DFT results

At the SevenNet-0 (machine-learned potential) level, W3Nb (Immm) shows a volume of 16.6 Å³/atom.
At the r2SCAN level, AgPdSc (Cmcm) shows a unscreened plasma energy of free electrons of 4.26 eV, a least unscreened plasma energy over polarisations of 2.54 eV, a lowest plasmon of 10.49 eV, a plasmonic quality −ε1/ε2 at 633 nm of 0.26, a sunlight absorbed by an opaque piece of 45 % and a daylight through a 10 nm film of 37 %.
According to r2SCAN+rVV10, IrSr2Si (R3m) has an elastic constant (C11) of 81.6 GPa, an elastic constant (C12) of 47.1 GPa, an elastic constant (C13) of 10.9 GPa, an elastic constant (C33) of 49.3 GPa, an elastic constant (C44) of 3.9 GPa and an elastic constant (C14) of 1.8 GPa.
According to r2SCAN, Ga6RhNiBa2 (R-3m) has an interband ε2 (3 eV) of 14 and an interband ε2 (5 eV) of 5.7.
According to r2SCAN, InSb4F13 (I-4) has a strongest Raman line of 532 cm-1, a strongest Raman line percent of area of 25, a strongest Raman line efficiency of 120 ×10⁻⁹ per cm per sr, a total Raman efficiency of 490 ×10⁻⁹ per cm per sr and a mean electronic permittivity of 2.86.
According to r2SCAN+rVV10, SnCaK2Te4 (I-42m) has a distance to the next valence band of 0.03 eV.
According to r2SCAN with HSE06 band edges, N on S's site in Na3AsS3 (P213) has a zero phonon line (electron capture at charge 0) of 1.61 eV, a relaxation energy (electron capture at charge 0) of 0.80 eV, a mean phonon energy (electron capture at charge 0) of 37 meV, a lower bound on the Huang Rhys factor (electron capture at charge 0) of 21.9, a classical barrier to nonradiative capture (electron capture at charge 0) of 0.20 eV and an emission peak if radiative (electron capture at charge 0) of 0.80 eV.
At the r2SCAN level, Ag2PdSr2 (C2/m) shows a permittivity at 633 nm (ε1) of -3.4 and a permittivity at 633 nm (ε2) of 12.
At the HSE06 level, Sr2YHfO6 (P21/c) shows a calculated band gap of 0.00 eV.
At the r2SCAN+rVV10 level, C36H42Cr (C2) shows a bulk modulus of 10 GPa.
At the PBEsol level, Zn6YSb (P4/mmm) (in the unit cell of YPd6Sb) shows a density of states within about 0.2 eV of the Fermi level of 0.468 states/eV per atom.
According to r2SCAN, Ir8V (I4/mmm) has a shear modulus of 225 GPa, a Young's modulus of 560 GPa, a Poisson ratio of 0.24, a density of 20.9 g/cm³, a hydrostatic bulk modulus of 363 GPa and a universal anisotropy index of 0.26.